## intermetallic Ir2NbGa (#139)
DFT-r2SCAN results
400–700 nm absorption cross section per volume of a sphere in water in the small-particle limit: 7.3 μm²/μm³
700–1350 nm absorption cross section per volume of a sphere in water in the small-particle limit: 3.1 μm²/μm³

## CaYAu2 (Amm2)
DFT-r2SCAN results
400–700 nm absorption cross section per volume of a sphere in water in the small-particle limit: 36 μm²/μm³
700–1350 nm absorption cross section per volume of a sphere in water in the small-particle limit: 4.8 μm²/μm³

## intermetallic PdCu9Au2 (#123)
DFT-r2SCAN results
400–700 nm absorption cross section per volume of a sphere in water in the small-particle limit: 24 μm²/μm³
700–1350 nm absorption cross section per volume of a sphere in water in the small-particle limit: 2.8 μm²/μm³

## intermetallic ScPdAgAu (#119)
DFT-r2SCAN results
400–700 nm absorption cross section per volume of a sphere in water in the small-particle limit: 13 μm²/μm³
700–1350 nm absorption cross section per volume of a sphere in water in the small-particle limit: 5.7 μm²/μm³

## ZrAl4C4 (P-3m1)
DFT-r2SCAN results
400–700 nm absorption cross section per volume of a sphere in water in the small-particle limit: 10 μm²/μm³
700–1350 nm absorption cross section per volume of a sphere in water in the small-particle limit: 4.2 μm²/μm³

## intermetallic CaYPt2 (#123)
DFT-r2SCAN results
400–700 nm absorption cross section per volume of a sphere in water in the small-particle limit: 30 μm²/μm³
700–1350 nm absorption cross section per volume of a sphere in water in the small-particle limit: 6.1 μm²/μm³

## RuPdZnSn (Pmmm)
DFT-r2SCAN results
400–700 nm absorption cross section per volume of a sphere in water in the small-particle limit: 16 μm²/μm³
700–1350 nm absorption cross section per volume of a sphere in water in the small-particle limit: 6.3 μm²/μm³

## intermetallic Ti5Al11 (#99)
DFT-r2SCAN results
400–700 nm absorption cross section per volume of a sphere in water in the small-particle limit: 12 μm²/μm³
700–1350 nm absorption cross section per volume of a sphere in water in the small-particle limit: 4.2 μm²/μm³

## La2PdGe2 (C2/m)
DFT-r2SCAN results
400–700 nm absorption cross section per volume of a sphere in water in the small-particle limit: 15 μm²/μm³
700–1350 nm absorption cross section per volume of a sphere in water in the small-particle limit: 5.3 μm²/μm³

## YMg2Ga (P4/mmm)
DFT-r2SCAN results
400–700 nm absorption cross section per volume of a sphere in water in the small-particle limit: 18 μm²/μm³
700–1350 nm absorption cross section per volume of a sphere in water in the small-particle limit: 5.9 μm²/μm³

## intermetallic NiCu4Zn5 (#123)
DFT-r2SCAN results
400–700 nm absorption cross section per volume of a sphere in water in the small-particle limit: 28 μm²/μm³
700–1350 nm absorption cross section per volume of a sphere in water in the small-particle limit: 1.4 μm²/μm³

## platinum silver silicide Pt2AgSi4 (#166)
DFT-r2SCAN results
400–700 nm absorption cross section per volume of a sphere in water in the small-particle limit: 21 μm²/μm³
700–1350 nm absorption cross section per volume of a sphere in water in the small-particle limit: 5.5 μm²/μm³

## Nb2MoCu (P4/mmm)
DFT-r2SCAN results
400–700 nm absorption cross section per volume of a sphere in water in the small-particle limit: 10 μm²/μm³
700–1350 nm absorption cross section per volume of a sphere in water in the small-particle limit: 3.9 μm²/μm³

## scandium indium nitride Sc2InN (#63)
DFT-r2SCAN results
400–700 nm absorption cross section per volume of a sphere in water in the small-particle limit: 15 μm²/μm³
700–1350 nm absorption cross section per volume of a sphere in water in the small-particle limit: 6.7 μm²/μm³

## intermetallic Y3Zn9Al2 (#71)
DFT-r2SCAN results
400–700 nm absorption cross section per volume of a sphere in water in the small-particle limit: 16 μm²/μm³
700–1350 nm absorption cross section per volume of a sphere in water in the small-particle limit: 4.9 μm²/μm³

## intermetallic HfCoIrGa (#216)
DFT-r2SCAN results
400–700 nm absorption cross section per volume of a sphere in water in the small-particle limit: 8.7 μm²/μm³
700–1350 nm absorption cross section per volume of a sphere in water in the small-particle limit: 6.2 μm²/μm³

## intermetallic HfTaW (#74)
DFT-r2SCAN results
400–700 nm absorption cross section per volume of a sphere in water in the small-particle limit: 9.3 μm²/μm³
700–1350 nm absorption cross section per volume of a sphere in water in the small-particle limit: 4.7 μm²/μm³

## intermetallic YScPt2 (#11)
DFT-r2SCAN results
400–700 nm absorption cross section per volume of a sphere in water in the small-particle limit: 23 μm²/μm³
700–1350 nm absorption cross section per volume of a sphere in water in the small-particle limit: 5.7 μm²/μm³

## intermetallic ScMg2Zn3 (#123)
DFT-r2SCAN results
400–700 nm absorption cross section per volume of a sphere in water in the small-particle limit: 14 μm²/μm³
700–1350 nm absorption cross section per volume of a sphere in water in the small-particle limit: 3.2 μm²/μm³

## intermetallic CeRh3 (#221)
DFT-r2SCAN results
400–700 nm absorption cross section per volume of a sphere in water in the small-particle limit: 12 μm²/μm³
700–1350 nm absorption cross section per volume of a sphere in water in the small-particle limit: 3.0 μm²/μm³

## calcium actinium tin nitride Ca2AcSnN (#123)
r²SCAN+rVV10 results
400–700 nm absorption cross section per volume of a sphere in water in the small-particle limit: 9.9 μm²/μm³
700–1350 nm absorption cross section per volume of a sphere in water in the small-particle limit: 4.6 μm²/μm³

## intermetallic HfZrAl6 (#107)
DFT-r2SCAN results
400–700 nm absorption cross section per volume of a sphere in water in the small-particle limit: 11 μm²/μm³
700–1350 nm absorption cross section per volume of a sphere in water in the small-particle limit: 3.9 μm²/μm³

## lanthanum magnesium nitride La3MgN3 (#123)
DFT-r2SCAN results
400–700 nm absorption cross section per volume of a sphere in water in the small-particle limit: 14 μm²/μm³
700–1350 nm absorption cross section per volume of a sphere in water in the small-particle limit: 12 μm²/μm³

## intermetallic Pd5Cu7 (#12)
DFT-r2SCAN results
400–700 nm absorption cross section per volume of a sphere in water in the small-particle limit: 20 μm²/μm³
700–1350 nm absorption cross section per volume of a sphere in water in the small-particle limit: 4.7 μm²/μm³

## ZnPd2PtO6 (Cmmm)
DFT-r2SCAN results
400–700 nm absorption cross section per volume of a sphere in water in the small-particle limit: 16 μm²/μm³
700–1350 nm absorption cross section per volume of a sphere in water in the small-particle limit: 3.5 μm²/μm³

## intermetallic CuAg4Au4 (#139)
DFT-r2SCAN results
400–700 nm absorption cross section per volume of a sphere in water in the small-particle limit: 37 μm²/μm³
700–1350 nm absorption cross section per volume of a sphere in water in the small-particle limit: 0.83 μm²/μm³

## Li2Sb (P-62c)
DFT-r2SCAN results
400–700 nm absorption cross section per volume of a sphere in water in the small-particle limit: 10 μm²/μm³
700–1350 nm absorption cross section per volume of a sphere in water in the small-particle limit: 2.2 μm²/μm³

## intermetallic Sc3Pd4Sn4 (#71)
DFT-r2SCAN results
400–700 nm absorption cross section per volume of a sphere in water in the small-particle limit: 16 μm²/μm³
700–1350 nm absorption cross section per volume of a sphere in water in the small-particle limit: 5.1 μm²/μm³

## intermetallic TaNiRh2 (#123)
DFT-r2SCAN results
400–700 nm absorption cross section per volume of a sphere in water in the small-particle limit: 6.5 μm²/μm³
700–1350 nm absorption cross section per volume of a sphere in water in the small-particle limit: 2.7 μm²/μm³

## calcium iridium germanide CaIr4Ge6 (#121)
DFT-r2SCAN results
400–700 nm absorption cross section per volume of a sphere in water in the small-particle limit: 7.4 μm²/μm³
700–1350 nm absorption cross section per volume of a sphere in water in the small-particle limit: 5.2 μm²/μm³

## intermetallic Sc3Pt2 (#148)
DFT-r2SCAN results
400–700 nm absorption cross section per volume of a sphere in water in the small-particle limit: 20 μm²/μm³
700–1350 nm absorption cross section per volume of a sphere in water in the small-particle limit: 5.4 μm²/μm³

## Ir2CuZn8 (Immm)
DFT-r2SCAN results
400–700 nm absorption cross section per volume of a sphere in water in the small-particle limit: 17 μm²/μm³
700–1350 nm absorption cross section per volume of a sphere in water in the small-particle limit: 4.9 μm²/μm³